First-principles data

- B4 Ge1 Zr3 (P-6m2, No. 187), spin-orbit: if heavy: phonons alone in r2SCAN, at 300 K intrinsic (phonon-limited) resistivity ρe-ph at T = 300 K (r²SCAN plus SOC correction, if any) 17.41 micro-ohm cm, electronic mean free path ℓ at T = 300 K from r²SCAN, with any spin–orbit coupling correction included 12.5 nm
- Mo3 V2 (R-3m, No. 166), spin-orbit: if heavy: phonons alone in r2SCAN, at 300 K intrinsic (phonon-limited) resistivity ρe-ph at T = 300 K (r²SCAN plus SOC correction, if any) 7.30 micro-ohm cm, electronic mean free path ℓ at T = 300 K from r²SCAN, with any spin–orbit coupling correction included 12.3 nm